We ran r²SCAN+rVV10 on monoclinic BaPb₂GeCl₈ [P2/m, monoclinic] and found that its mean Bader charge on barium atoms is 1.61 e, its mean Bader charge on lead atoms is 1.38 e, its mean Bader charge on germanium atoms is 1.23 e and its mean Bader charge on chlorine atoms is -0.70 e.